Computed values

Formula	Space group	Case	Functional	Result
Ca5Al2Sb6	Pbam	-	r2SCAN+rVV10	NN Al–Sb separation 2.67 angstrom; NN Ca–Sb separation 3.14 angstrom
Rb2NiBr4Cl2	I4/mmm	-	r2SCAN+U+rVV10	Ni atomic magnetic moment μ(Ni) 1.04 Bohr magnetons; Br atomic magnetic moment μ(Br) -0.10 Bohr magnetons; Cl atomic magnetic moment μ(Cl) -0.07 Bohr magnetons
Hf8C5N3	R-3m	-	DFT (r2SCAN)	plasma frequency 6.14 eV; root mean square (RMS) electron velocity on the Fermi surface 9.84 ×10⁵ m/s; resistivity–mean free path product (ρλ) 13.0 ×10⁻¹⁶ Ω m²; minimum plasma frequency 6.07 eV; highest plasma frequency ω_p in any direction 6.17 eV; ρλ product along the best axis 12.9 ×10⁻¹⁶ Ω m²
Sc4PdNi2Zn	R-3m	(10-10) surface, 6.5 Å film	DFT (r2SCAN)	average nearest-neighbor distance ⟨d_NN⟩ 2.645 angstrom; height difference between the highest and lowest nuclei in the film 5.298 angstrom; shortest nearest-neighbor distance 2.402 angstrom